Simulation summary

| compound | space group | theory | result |
|---|---|---|---|
| ScNiCuSi<sub>2</sub> (scandium nickel copper silicide) | I-4m2, tetragonal | r2SCAN | principal EFG component V<sub>zz</sub> at the Si site -0.58 ×10²¹ V/m²; EFG asymmetry parameter η at the Si site 0.27 |
| Ta-Pd-Zn compound TaPd<sub>3</sub>Zn<sub>2</sub> | P4/mmm, tetragonal | r2SCAN | principal EFG component V<sub>zz</sub> at the Ta site -1.11 ×10²¹ V/m²; EFG asymmetry parameter η at the Ta site 0.00; modulus of the tantalum nuclear quadrupole coupling e²Qq/h 85.2 MHz; Ta NQR frequency ν<sub>NQR</sub> (highest line) 18.3 MHz; principal EFG component V<sub>zz</sub> at the Zn site -0.68 ×10²¹ V/m²; EFG asymmetry parameter η at the Zn site 0.00 |
| BaYAgTe2S | Cmcm | r2SCAN+rVV10 | principal EFG component V<sub>zz</sub> at the Ag site -1.26 ×10²¹ V/m²; EFG asymmetry parameter η at the Ag site 0.46; principal EFG component V<sub>zz</sub> at the Ba site -1.75 ×10²¹ V/m²; EFG asymmetry parameter η at the Ba site 0.13; modulus of the barium nuclear quadrupole coupling e²Qq/h 9.98 MHz; Ba NQR frequency ν<sub>NQR</sub> (highest line) 5.00 MHz |
| Na<sub>2</sub>MnTi<sub>2</sub>Se<sub>6</sub> (sodium manganese titanium selenide) | C2/m, monoclinic | r2SCAN | principal EFG component V<sub>zz</sub> at the Na site -0.33 ×10²¹ V/m²; EFG asymmetry parameter η at the Na site 0.12; modulus of the sodium nuclear quadrupole coupling e²Qq/h 0.830 MHz; Na NQR frequency ν<sub>NQR</sub> (highest line) 0.416 MHz; principal EFG component V<sub>zz</sub> at the Mn site -0.74 ×10²¹ V/m²; EFG asymmetry parameter η at the Mn site 0.87 |